K2NiPd3F12 (P1) / r2SCAN+U / Pd–F nearest-neighbor distance: 1.94 angstrom / Ni–F nearest-neighbor distance: 1.98 angstrom / K–F nearest-neighbor distance: 2.66 angstrom
Ba3Rh3In (Cmcm) / r2SCAN / Rh–Rh nearest-neighbor distance: 2.69 angstrom / Rh–In nearest-neighbor distance: 2.72 angstrom / Ba–Rh nearest-neighbor distance: 3.07 angstrom
CoGa2Cl8 (C2/c) / r2SCAN+U+rVV10 / Ga–Cl nearest-neighbor distance: 2.13 angstrom / Co–Cl nearest-neighbor distance: 2.44 angstrom
BaCaHgBi2 (Cmc2_1) / r2SCAN+rVV10 / Hg–Bi nearest-neighbor distance: 2.94 angstrom / Ca–Bi nearest-neighbor distance: 3.22 angstrom / Ba–Bi nearest-neighbor distance: 3.52 angstrom
Li2Ba2CeO5 (C2/m) / r2SCAN / Li–O nearest-neighbor distance: 1.84 angstrom / Ce–O nearest-neighbor distance: 2.18 angstrom / Ba–O nearest-neighbor distance: 2.65 angstrom
CsCeGeSe4 (P21) / r2SCAN+rVV10 / Ge–Se nearest-neighbor distance: 2.33 angstrom / Ce–Se nearest-neighbor distance: 3.01 angstrom / Cs–Se nearest-neighbor distance: 3.56 angstrom
ZrCuZn (P-62m) / r2SCAN / Cu–Zn nearest-neighbor distance: 2.50 angstrom / Zr–Cu nearest-neighbor distance: 2.74 angstrom
sulphuryl chloride (Fdd2) / r2SCAN+rVV10 / S–O nearest-neighbor distance: 1.42 angstrom / S–Cl nearest-neighbor distance: 2.01 angstrom
C12H16Te2 (P2_1) / r2SCAN+rVV10 / C–H nearest-neighbor distance: 1.09 angstrom / C–C nearest-neighbor distance: 1.21 angstrom / C–Te nearest-neighbor distance: 2.03 angstrom
Mg14AlSb (P-6m2) / r2SCAN / Mg–Al nearest-neighbor distance: 3.11 angstrom / Mg–Mg nearest-neighbor distance: 3.11 angstrom / Mg–Sb nearest-neighbor distance: 3.15 angstrom
CuBi (Pmma) / r2SCAN+rVV10 / Cu–Cu nearest-neighbor distance: 2.55 angstrom / Cu–Bi nearest-neighbor distance: 2.67 angstrom
Cs4In2S5 (P-1) / r2SCAN+rVV10 / In–S nearest-neighbor distance: 2.39 angstrom / Cs–S nearest-neighbor distance: 3.33 angstrom